Computed values

crystal & space group & system & theory & remark & result \\
\hline
NaAg$_2$RuBr$_8$ & P2/m & - & r²SCAN+rVV10 & - & formation enthalpy -0.59 eV per atom \\
MgAg$_2$In$_2$ & P$\bar{3}$m1 & - & r2SCAN & - & real part ε$_1$ of the complex permittivity for 633 nm light -0.87; Im(ε) at 633 nm 42 \\
BeMg$_3$Se$_4$ & I$\bar{4}$2m & - & vdW-DF3-opt2 & - & reciprocal of the direction-averaged inverse hole effective mass 0.471 m0 \\
BeZn3SeTeS2 & Pmm2 & - & PBEsol & - & minimum optical phonon frequency ω$_{min}$ at the Γ point (imaginary modes negative) 57.01 1/cm \\
Zr$_4$GaPbC$_2$ & P$\bar{6}$m2 & - & r2SCAN & - & density ρ 7.756 g cm⁻³; mean nearest-neighbour distance 2.499 Å; cell parameter a 3.371 Å; c 14.48 Å; average distance from the Pb site to its 12 nearest neighbors 3.273 Å \\
Be$_4$TeSe$_3$ & P$\bar{4}$3m & temperature: 300 & r2SCAN & - & maximum directional lattice thermal conductivity at room temperature from the Boltzmann transport equation with r2SCAN 46.94 W/mK; lattice contribution to the thermal conductivity at room temperature (directional average, single isotope per element, r2SCAN + BTE) 70.78 W/mK; proportion of heat-carrying phonon scattering due to four-phonon interactions in an r2SCAN BTE calculation at room temperature 5.6 %; phonon mean free path at 50% cumulative lattice thermal conductivity at room temperature (BTE, r2SCAN) 142.7 nm; lattice thermal conductivity along the a axis at room temperature from the Boltzmann transport equation with r2SCAN 46.94 W/mK; phonon thermal conductivity along b at room temperature from r²SCAN Boltzmann transport calculations 46.94 W/mK \\
BaIr$_8$P$_4$ & I4/m & (110)-oriented surface, 22.0 Å film & r²SCAN+SOC & doubtful: it includes the strain energy of another functional's geometry & surface energy γ 1.87 J/m² \\
Cs$_2$NaYbI$_6$ & Fm$\bar{3}$m & - & r²SCAN+rVV10 & - & site-projected magnetic moment of Yb 0.67 μ_B; site-projected magnetic moment of I 0.03 μ_B \\
BaSc2(P2O7)2 & P-1 & at 300 K & r2SCAN & - & cubic anharmonic force as a percentage of the harmonic force at classical thermal displacements 13; four-phonon share of heat-carrying phonon scattering in per cent 11; percentage of κ$_{lat}$ carried by phonon coherences 13 \\
La$_5$SbP$_4$ & C2/m & - & r²SCAN+rVV10 & - & atomic volume 29.0 Å³/atom \\
SrEuI$_4$ & P2/m & - & HSE06 & - & calculated lowest direct bandgap 3.20 eV; calculated E$_{gap}$ with SO coupling 2.91 eV \\
Hf6CO & P-31c & - & r2SCAN & metallic, and in good metals electrons carry most of the heat & electronic contribution to the thermal conductivity at room temperature (Wiedemann–Franz law) 12 W/mK; B/G ratio 1.80; longitudinal acoustic velocity 4.52 km/s; transverse wave speed c$_T$ 2.55 km/s; Debye-averaged speed of sound 2.84 km/s; Debye temp. 325 K; κ$_{ph}$,min 0.79 W/mK \\
LiSi2N3 & P31 & - & r2SCAN & - & bulk modulus 172 GPa \\
Tb$_3$Tl$_5$ & Cmcm & - & r2SCAN & - & interband imaginary permittivity ε″ at 3 eV 14; interband imaginary permittivity ε″ at 5 eV 7.1 \\
Sn$_3$O$_4$ & P4$_2$/mbc & at 300 K & r2SCAN & - & median v$_g$ of heat-carrying phonons along the κ$_{max}$ direction 2.0 km/s; median τ$_{ph}$ (heat carriers, highest-κ direction) 31 ps \\
ScPdSn & F$\bar{4}$3m & - & r²SCAN+rVV10 & - & calculated electronic band gap 0.00 eV \\
Sr3BN3 & P4/mmm & Be on B's site, in the growth that favours it most & r²SCAN with HSE06 band edges & - & formation energy in the 0 charge state with the Fermi level at the valence band maximum 0.66 eV; formation energy in the -1 charge state with the Fermi level at the valence band maximum 0.69 eV \\
P-43m Cu3TaTe4(110) on Fm-3m KBr(110) & - & - & r²SCAN+rVV10 & - & work of separation W$_{sep}$ 0.51 J/m²; shortest interatomic distance across the interface 2.32 Å; dipole potential step across the interface 1.01 eV \\
TbN & Fm$\bar{3}$m & (210)-oriented surface, terminated by TbN over TbN, from the bulk band edges & HSE06 & 4f levels left out & surface IP 3.65 eV \\
monoclinic ZrO$_2$ & - & Zr-site Y neighboring Zr-site Sc (YZr–ScZr) & r2SCAN & - & ΔE relative to the closest pair (lowest found, q = -2, d = 4.56 Å) -0.02 eV \\
SbCl$_5$ & P6$_3$/mmc & at 1 GPa & HSE06+D3 & - & m$_e$* 0.42 m0 \\
Zr$_2$NiN & Cmcm & - & r2SCAN & - & V$_{zz}$ at the Ni nucleus -8.93 ×10²¹ V/m²; asymmetry parameter of the electric field gradient at Ni 0.68; unsigned quadrupole coupling constant (QCC) of Ni 35.0 MHz; highest nuclear quadrupole resonance frequency of nickel 18.8 MHz; V$_{zz}$ at the N nucleus -2.21 ×10²¹ V/m²; asymmetry parameter of the electric field gradient at N 0.11 \\
pyrochlore Ca$_2$Ta$_2$O$_7$ & - & at 300 K & r2SCAN & - & wavenumber below which vibrational modes carry 50% of the heat current 69 1/cm; wavenumber below which vibrational modes carry 90% of the heat current 247 1/cm \\
hexagonal GaN(10$\bar{1}$0) on NaRhO$_2$(0001) & - & - & r²SCAN+rVV10 & - & work of separation W$_{sep}$ 1.10 J/m²; shortest interatomic distance across the interface 2.52 Å; dipole potential step across the interface 1.68 eV \\
PdIrO$_4$ & P2/m & 193Ir Mössbauer spectroscopy & r2SCAN & - & Ir IS vs. Ir metal -0.39 mm/s \\
Y8ZnAs3Te4 & R-3m & - & r²SCAN+rVV10 & - & interband imaginary permittivity ε″ at 0.5 eV 44; interband imaginary permittivity ε″ at 0.75 eV 30; interband imaginary permittivity ε″ at 1 eV 17; interband imaginary permittivity ε″ at 1.25 eV 9.3; interband imaginary permittivity ε″ at 1.5 eV 5.6; interband imaginary permittivity ε″ at 2 eV 4.5 \\
YTi2TaO8 & C2/m & - & r²SCAN shifted to the HSE06 gap & - & n$_∞$ 2.19; high-frequency relative permittivity 4.78; index of refraction n for 589 nm light 2.26; long-wavelength birefringence 0.184; refractive-index anisotropy at 589 nm 0.199; Abbe value 24 \\
V$_2$WIr$_3$ & P4/mmm & - & r2SCAN & - & ρλ along the worst axis 10.7 ×10⁻¹⁶ Ω m² \\
Zr$_3$Rh$_2$Zn & P4/mmm & - & r2SCAN & - & V$_{zz}$ at the Rh nucleus -3.72 ×10²¹ V/m²; asymmetry parameter of the electric field gradient at Rh 0.00; V$_{zz}$ at the Zn nucleus 1.80 ×10²¹ V/m²; asymmetry parameter of the electric field gradient at Zn 0.00; unsigned quadrupole coupling constant (QCC) of Zn 5.30 MHz; highest nuclear quadrupole resonance frequency of zinc 1.59 MHz \\
Mg$_3$CdS$_3$Se & Pmmm & - & PBEsol & - & bulk modulus 76 GPa \\
CuCl$_3$ & C2/m & -2.4% uniaxial strain along [001] & HSE06+D3(BJ) & - & magnetic moment 0.00 μB/atom \\
Al2CrS4 & Imma & - & r²SCAN + SOC & - & orbital contribution to the Cr magnetic moment with spins oriented along the c axis -0.023 μ_B \\